DFT results

ordered Sc0.8Al0.2N(010) surface [Immm], d_slab = 4.4 Å by DFT-r2SCAN → mean NN distance 2.106 Å, slab thickness between the outermost nuclei 2.636 Å, shortest interatomic contact 1.993 Å
HfRh3 [Pm-3m], -3.6% biaxial strain in the (001) plane, other dimensions held by DFT-PBEsol → mean NN distance 2.655 Å, shortest Rh–neighbor distance in the first coordination shell 2.655 Å, longest Rh–X distance (X = first-shell neighbor) 2.705 Å
AlPbGeH [P3m1], lattice parameters set to BaAlGeH values by DFT-PBEsol → mean NN distance 2.166 Å, ⟨dNN⟩ (Pb site, 3-fold coordination) 2.613 Å
Hf2CO [R3m], lattice parameters set to Hf2CN values by DFT-r2SCAN → mean NN distance 2.095 Å, ⟨dNN⟩ (O site, 4-fold coordination) 2.187 Å
scandium yttrium aluminum nitride ScYAl2N4 [R3m], lattice parameters set to ScInAl2N4 values by DFT-PBEsol → mean NN distance 2.134 Å, ⟨dNN⟩ (Y site, 6-fold coordination) 2.297 Å
AlBN2(11-20) surface [R3m], d_slab = 8.6 Å by DFT-PBE → mean NN distance 1.598 Å, slab thickness between the outermost nuclei 7.469 Å, shortest interatomic contact 1.464 Å
lithium arsenide (Li3As) [P6_3/mmc], lattice parameters set to Li3P values by DFT-PBEsol → mean NN distance 2.448 Å, ⟨dNN⟩ (As site, 11-fold coordination) 2.604 Å
antifluorite K2Se [Fm-3m], on the lattice of K2S by DFT-r2SCAN → mean NN distance 3.208 Å, ⟨dNN⟩ (Se site, 8-fold coordination) 3.208 Å
MoW2S5Se [Cm], sheet, 1 monolayer by r2SCAN+D3(BJ) → mean NN distance 2.415 Å, thickness between the outermost atoms 3.294 Å, cell parameter a 3.193 Å, unit-cell edge length b 16.58 Å
β-silicon carbide, uniaxial ε_[110] = +2%, ε⊥ = 0 by DFT-PBEsol → mean NN distance 1.891 Å, shortest C–neighbor distance in the first coordination shell 1.891 Å, longest C–X distance (X = first-shell neighbor) 1.907 Å
lead tin oxide PbSnO2 [P4mm], sheet, number of layers: 4 by rev-vdW-DF2 → mean NN distance 2.274 Å, thickness between the outermost atoms 17.55 Å, mean interlayer distance 5.056 Å
intermetallic Ru2Al3 [I4/mmm], lattice parameters set to W2Al3 values by DFT-PBEsol → mean NN distance 2.657 Å, ⟨dNN⟩ (Ru site, 10-fold coordination) 2.740 Å
ordered Hg0.5Cd0.5Se0.5Te0.5 [Pmm2], lattice parameters set to HgZnSeTe values by DFT-PBEsol → mean NN distance 2.604 Å, ⟨dNN⟩ (Cd site, 4-fold coordination) 2.630 Å
intermetallic LaIn3 [Pm-3m], uniaxial ε_[110] = +4.5%, ε⊥ = 0 by DFT-PBEsol → mean NN distance 3.327 Å, shortest In–neighbor distance in the first coordination shell 3.327 Å, longest In–X distance (X = first-shell neighbor) 3.477 Å
nickel arsenide (NiAs) [P6_3/mmc], lattice parameters set to NiSb values by DFT-PBEsol → mean NN distance 2.565 Å, ⟨dNN⟩ (As site, 6-fold coordination) 2.592 Å
ordered AlP0.2As0.8(11-20) surface [R3m], d_slab = 6.0 Å by DFT-PBE → mean NN distance 2.432 Å, slab thickness between the outermost nuclei 4.524 Å, shortest interatomic contact 2.335 Å
ZrS [P4/nmm], +4.5% shear strain between [100] and [001] by DFT-PBEsol → mean NN distance 2.580 Å, shortest Zr–neighbor distance in the first coordination shell 2.580 Å, longest Zr–X distance (X = first-shell neighbor) 2.771 Å
ordered NiGe0.5Si0.5(100) surface [P2_1], d_slab = 4.6 Å by DFT-PBEsol → mean NN distance 2.331 Å, slab thickness between the outermost nuclei 3.204 Å, shortest interatomic contact 2.272 Å
ordered Ti0.5Zr0.5N [P-6m2], lattice parameters set to HfZrN2 values by DFT-PBEsol → mean NN distance 2.248 Å, ⟨dNN⟩ (Ti site, 6-fold coordination) 2.230 Å
ruthenium vanadium nitride RuVN2 [P-6m2], lattice parameters set to TaVN2 values by DFT-PBEsol → mean NN distance 2.090 Å, ⟨dNN⟩ (Ru site, 6-fold coordination) 2.243 Å
GaSbBP3 [P3m1], on the lattice of GaAlBP3 by DFT-PBEsol → mean NN distance 2.133 Å, ⟨dNN⟩ (Sb site, 4-fold coordination) 2.533 Å
copper niobium selenide (Cu3NbSe4) [P-43m], lattice parameters set to Cu3NbS4 values by DFT-PBEsol → mean NN distance 2.393 Å, ⟨dNN⟩ (Se site, 4-fold coordination) 2.401 Å
intermetallic CoAgAl3 [P3m1], lattice parameters set to CoCuAl3 values by DFT-PBEsol → mean NN distance 2.388 Å, ⟨dNN⟩ (Ag site, 11-fold coordination) 2.608 Å
MnNiTe2 [P-3m1], (10-10) surface, 6.9 Å film by DFT-PBEsol → mean NN distance 2.586 Å, slab thickness between the outermost nuclei 5.726 Å, shortest interatomic contact 2.561 Å